{"compound": "Al₄Ga₃Si₃As₆", "space_group": "R3m, #160", "method": "PBEsol, quasi-harmonic to first order, at constant pressure, with the electrons' part, if any", "heat capacity at constant pressure at 300 K by PBEsol [J/(mol K)]": 358}
{"compound": "AgYSe₂", "space_group": "P3̄m1, #164", "system": "element: Ag", "method": "PBEsol, harmonic", "ratio of upper to lower edge frequency of the lowest phonon band gap (PBEsol, 1 if no gap)": 1, "E_ZPE from PBEsol phonons [meV/atom]": 21.9, "phonon entropy at 298 K calculated with the PBEsol functional [J/(mol K)]": 169.2, "Ag-projected mean phonon frequency from PBEsol [cm-1]": 63, "Ag-sublattice mean force constant with the PBEsol functional [N/m]": 29, "1D u_rms (Ag, 0 K, PBEsol) [Å]": 0.0528}
{"compound": "BePt₂Mg", "space_group": "P4/mmm, #123", "system": "element: Pt", "method": "a learned potential, harmonic, at constant volume, on a structure that the potential relaxed and DFT didn't", "harmonic vibrational heat capacity at T = 298 K using a machine-learning force field (MLFF) [J/(mol K)]": 88.4}
{"compound": "InHg₂Pd₂", "space_group": "P4/mbm, #127", "method": "PET-OMAD, quasi-harmonic to first order, at constant pressure (on a structure that the potential relaxed and DFT didn't)", "MLIP-predicted specific heat at constant pressure at 300 K [J/(mol K)]": 126.0}
{"compound": "rock-salt SrTe", "space_group": "Fm3̄m, #225", "method": "PBEsol", "linear CTE α_avg (300 K) [ppm/°C]": 15.20, "Grüneisen coefficient at a temperature of 300 K": 1.450, "Cp(300 K) [J/(mol K)]": 49.90, "S_298.15 [J/(mol K)]": 91.54}
{"compound": "ordered Ga₀.₅Al₀.₅Sb", "space_group": "P4̄m2, #115", "method": "PBEsol", "lowest ω_opt(Γ) (< 0 if imaginary) [cm-1]": 52.22, "linear CTE α_avg (300 K) [ppm/°C]": 5.338, "Grüneisen coefficient at a temperature of 300 K": 0.633, "Cp(300 K) [J/(mol K)]": 46.72, "S_298.15 [J/(mol K)]": 72.00}
{"compound": "Heusler InZrNi₂", "method": "PBEsol, quasi-harmonic to first order, at constant pressure, with the electrons' part, if any", "heat capacity at constant pressure at 300 K by PBEsol [J/(mol K)]": 100.0}
{"compound": "Mo₃KTe₃", "space_group": "P6₃/m, #176", "method": "PBEsol, harmonic, at constant volume", "isochoric heat capacity at T = 298 K from harmonic lattice dynamics (DFT-PBEsol) [J/(mol K)]": 165.9}
{"compound": "Zr₂PN", "space_group": "P6₃/mmc, #194", "method": "PBEsol, quasi-harmonic to first order, at constant pressure", "heat capacity at constant pressure at 300 K by PBEsol [J/(mol K)]": 85.2}
{"compound": "rock-salt ScP", "space_group": "Fm-3m", "method": "PBEsol", "linear CTE α_avg (300 K) [ppm/°C]": 9.249, "Grüneisen coefficient at a temperature of 300 K": 1.431, "Cp(300 K) [J/(mol K)]": 44.68, "S_298.15 [J/(mol K)]": 46.40}
{"compound": "tetragonal TlInTe2", "space_group": "I4/mcm", "method": "PBEsol", "lowest ω_opt(Γ) (< 0 if imaginary) [cm-1]": 25.47, "linear CTE α_avg (300 K) [ppm/°C]": 28.15, "linear thermal expansion coefficient perpendicular to the c axis at 300 K [ppm/°C]": 34.34, "linear thermal expansion coefficient parallel to the c axis at 300 K [ppm/°C]": 15.79, "Grüneisen coefficient at a temperature of 300 K": 1.712, "Cp(300 K) [J/(mol K)]": 102.40}
{"compound": "Ag₃KS₂", "space_group": "P3̄m1, #164", "system": "element: K", "method": "a learned potential, harmonic, at constant volume, on a structure that the potential relaxed and DFT didn't", "harmonic vibrational heat capacity at T = 298 K using a machine-learning force field (MLFF) [J/(mol K)]": 141.0}
{"compound": "ceria (CeO₂)", "space_group": "Fm3̄m, #225", "method": "r2SCAN, quasi-harmonic to first order, at constant pressure, with the electrons' part, if any", "heat capacity at constant pressure at 300 K (r2SCAN) [J/(mol K)]": 63.6, "experimental value": "heat capacity = 61.63 J/(mol K)"}
{"compound": "B2 GaRu", "space_group": "Pm3̄m, #221", "method": "PBEsol", "linear CTE α_avg (300 K) [ppm/°C]": 10.42, "Grüneisen coefficient at a temperature of 300 K": 2.383, "Cp(300 K) [J/(mol K)]": 49.24, "S_298.15 [J/(mol K)]": 65.94}
{"compound": "Ba2PdRhN2", "space_group": "Pmmm", "method": "r2SCAN, harmonic, at constant volume", "isochoric heat capacity at 298 K from r2SCAN harmonic lattice dynamics [J/(mol K)]": 129.0}
{"compound": "ordered Cs₀.₂Rb₀.₄K₀.₄Br", "space_group": "Immm, #71", "method": "PBEsol, harmonic", "ratio of upper to lower edge frequency of the lowest phonon band gap (PBEsol, 1 if no gap)": 1, "E_ZPE from PBEsol phonons [meV/atom]": 13.5, "phonon entropy at 298 K calculated with the PBEsol functional [J/(mol K)]": 106.6, "isochoric heat capacity at T = 298 K from harmonic lattice dynamics (DFT-PBEsol) [J/(mol K)]": 49.4}